Calculated properties

Task: estimate the r2SCAN + spin-orbit coupling result for n-type conduction in In3AsTe3 in Cm (remark: The undoped crystal's own electrons and holes change the coefficient by 10 μV/K or more up to 10¹⁸ per cm³ at 300 K, up to 10¹⁹ at 600 K and up to 10¹⁹ at 900 K, and the second set's often at heavier doping and lower temperature too. Those values hang on the gap, and on giving electrons and holes the same relaxation time. r2SCAN usually makes a gap too narrow. HSE06 gives these bands a gap of 0.37 eV).
Answer: maximum S²σ/τ at 300 K 0.91 ×10¹⁰ W/(m K² s), maximum S²σ/τ at 600 K 5.4 ×10¹⁰ W/(m K² s) and maximum S²σ/τ at 900 K 16 ×10¹⁰ W/(m K² s)